Simulation summary

compound  space group  method  unit-cell volume (24 atoms) [Å³]
Na₃Cu₂OsO₆  C2/m  r²SCAN  258.5